DFT results

VCl3·6H2O in P21/c
functional: r²SCAN+U+rVV10
3d orbital population per V atom (occupied states): 3.1
vanadium 3d band centre (filled states only, valence band top at zero): -1.95 eV
2p orbital population per O atom (occupied states): 5.0
oxygen 2p band centre (filled states only, valence band top at zero): -5.46 eV
1s orbital population per H atom (occupied states): 0.4
hydrogen 1s band centre (filled states only, valence band top at zero): -8.17 eV

Sc₅IrPt₄ in P4/mmm
functional: DFT-r2SCAN
3d orbital population per Sc atom (occupied states): 1.8
scandium 3d band centre (filled states only, Fermi level at zero): -3.13 eV
5d orbital population per Ir atom (occupied states): 8.1
iridium 5d band centre (filled states only, Fermi level at zero): -3.12 eV
5d orbital population per Pt atom (occupied states): 9.0
platinum 5d band centre (filled states only, Fermi level at zero): -3.85 eV

ZnNiO(AsO₄) in Pnma
functional: r²SCAN+U
4p orbital population per As atom (occupied states): 1.2
arsenic 4p band centre (filled states only, valence band top at zero): -5.51 eV
2p orbital population per O atom (occupied states): 5.0
oxygen 2p band centre (filled states only, valence band top at zero): -3.19 eV

SrAs in Immm
functional: r²SCAN+rVV10
4s orbital population per As atom (occupied states): 1.7
arsenic 4s band centre (filled states only, valence band top at zero): -10.63 eV
4p orbital population per As atom (occupied states): 4.5
arsenic 4p band centre (filled states only, valence band top at zero): -2.54 eV

Na₂Mg₂WO₆ in C2/m
functional: DFT-r2SCAN
5d orbital population per W atom (occupied states): 3.0
tungsten 5d band centre (filled states only, valence band top at zero): -4.09 eV
2p orbital population per O atom (occupied states): 5.2
oxygen 2p band centre (filled states only, valence band top at zero): -1.84 eV

Ca₂Pt₄Al₃Si in P-4m2
functional: DFT-r2SCAN
5d orbital population per Pt atom (occupied states): 9.1
platinum 5d band centre (filled states only, Fermi level at zero): -4.09 eV
3p orbital population per Al atom (occupied states): 2.3
aluminum 3p band centre (filled states only, Fermi level at zero): -3.57 eV
3p orbital population per Si atom (occupied states): 3.0
silicon 3p band centre (filled states only, Fermi level at zero): -3.90 eV

K2CO3 in P63/mmc
functional: DFT-r2SCAN
3p orbital population per K atom (occupied states): 6.0
potassium 3p band centre (filled states only, valence band top at zero): -12.43 eV
2p orbital population per C atom (occupied states): 1.4
carbon 2p band centre (filled states only, valence band top at zero): -5.79 eV
2p orbital population per O atom (occupied states): 4.8
oxygen 2p band centre (filled states only, valence band top at zero): -2.88 eV

Na₂GaCrF₈ in Cmmm
functional: r²SCAN+U
2p orbital population per F atom (occupied states): 5.6
fluorine 2p band centre (filled states only, valence band top at zero): -3.47 eV

Cu₂AlBS₄ in I-4
functional: DFT-r2SCAN
3d orbital population per Cu atom (occupied states): 9.8
copper 3d band centre (filled states only, valence band top at zero): -1.81 eV
3p orbital population per Al atom (occupied states): 1.7
2p orbital population per B atom (occupied states): 2.3
3p orbital population per S atom (occupied states): 4.7
sulfur 3p band centre (filled states only, valence band top at zero): -4.45 eV

C₁₃H₁₂N₄O in P2₁
functional: r²SCAN+rVV10
2p orbital population per C atom (occupied states): 2.7
carbon 2p band centre (filled states only, valence band top at zero): -5.02 eV
1s orbital population per H atom (occupied states): 0.7
hydrogen 1s band centre (filled states only, valence band top at zero): -5.75 eV
2p orbital population per O atom (occupied states): 4.3
oxygen 2p band centre (filled states only, valence band top at zero): -6.26 eV

Sc₃Ru₂Zn in P-3m1
functional: DFT-r2SCAN
3d orbital population per Sc atom (occupied states): 1.9
scandium 3d band centre (filled states only, Fermi level at zero): -1.95 eV
4d orbital population per Ru atom (occupied states): 7.6
ruthenium 4d band centre (filled states only, Fermi level at zero): -2.01 eV
3d orbital population per Zn atom (occupied states): 9.9
zinc 3d band centre (filled states only, Fermi level at zero): -7.43 eV

MnHfSb2O8 in Cmmm
functional: r²SCAN+U
5p orbital population per Sb atom (occupied states): 1.1
antimony 5p band centre (filled states only, valence band top at zero): -6.36 eV
2p orbital population per O atom (occupied states): 5.0
oxygen 2p band centre (filled states only, valence band top at zero): -4.12 eV

Pb(OH)Cl in C2/m
functional: r²SCAN+rVV10
6s orbital population per Pb atom (occupied states): 1.9
lead 6s band centre (filled states only, valence band top at zero): -5.55 eV
6p orbital population per Pb atom (occupied states): 1.0
lead 6p band centre (filled states only, valence band top at zero): -2.88 eV
2p orbital population per O atom (occupied states): 4.9
oxygen 2p band centre (filled states only, valence band top at zero): -3.40 eV

Sc₅Ru₆Sb in Immm
functional: DFT-r2SCAN
5p orbital population per Sb atom (occupied states): 3.2
antimony 5p band centre (filled states only, Fermi level at zero): -4.54 eV

Zr₂MoIr in P4/mmm
functional: DFT-r2SCAN
4d orbital population per Zr atom (occupied states): 3.0
zirconium 4d band centre (filled states only, Fermi level at zero): -2.30 eV
4d orbital population per Mo atom (occupied states): 5.4
molybdenum 4d band centre (filled states only, Fermi level at zero): -1.49 eV
5d orbital population per Ir atom (occupied states): 7.9
iridium 5d band centre (filled states only, Fermi level at zero): -3.23 eV

C₃₀H₂₂N₄O₈ in P-1
functional: r²SCAN+rVV10
2p orbital population per N atom (occupied states): 3.5
nitrogen 2p band centre (filled states only, valence band top at zero): -5.27 eV

Ni₃Zn₂Ge in Cmmm
functional: DFT-r2SCAN
4p orbital population per Ge atom (occupied states): 3.3
germanium 4p band centre (filled states only, Fermi level at zero): -4.93 eV

Sr₂InRuO₆ in C2/m
functional: DFT-r2SCAN
5s orbital population per In atom (occupied states): 0.5
indium 5s band centre (filled states only, valence band top at zero): -6.26 eV
5p orbital population per In atom (occupied states): 0.7
indium 5p band centre (filled states only, valence band top at zero): -4.13 eV
4d orbital population per Ru atom (occupied states): 5.5
ruthenium 4d band centre (filled states only, valence band top at zero): -4.18 eV

BaNiCo₂F₈ in P-1
functional: r²SCAN+U
2p orbital population per F atom (occupied states): 5.8
fluorine 2p band centre (filled states only, valence band top at zero): -3.59 eV

La₂Ni₃IrP₄ in P-4m2
functional: DFT-r2SCAN
5d orbital population per La atom (occupied states): 2.4
4f orbital population per La atom (occupied states): 0.2
lanthanum 4f band centre (filled states only, Fermi level at zero): -2.35 eV
3d orbital population per Ni atom (occupied states): 8.8
nickel 3d band centre (filled states only, Fermi level at zero): -2.69 eV
5d orbital population per Ir atom (occupied states): 8.0

Tm₅Ir₄Ge₁₀ in P4/mbm
functional: DFT-r2SCAN
4p orbital population per Ge atom (occupied states): 2.8
germanium 4p band centre (filled states only, Fermi level at zero): -3.60 eV

Pd₉Ga₂Bi in P4/mmm
functional: DFT-r2SCAN
4d orbital population per Pd atom (occupied states): 9.3
palladium 4d band centre (filled states only, Fermi level at zero): -2.66 eV
4s orbital population per Ga atom (occupied states): 1.2
gallium 4s band centre (filled states only, Fermi level at zero): -6.33 eV
4p orbital population per Ga atom (occupied states): 1.9
gallium 4p band centre (filled states only, Fermi level at zero): -3.79 eV

GaH₂P₃O₁₀ in P2₁/c
functional: DFT-r2SCAN
3p orbital population per P atom (occupied states): 1.1
phosphorus 3p band centre (filled states only, valence band top at zero): -5.50 eV
2p orbital population per O atom (occupied states): 5.0
oxygen 2p band centre (filled states only, valence band top at zero): -2.84 eV

Zr₂Ni₉Ge in P4/mmm
functional: DFT-r2SCAN
4p orbital population per Ge atom (occupied states): 3.1
germanium 4p band centre (filled states only, Fermi level at zero): -5.07 eV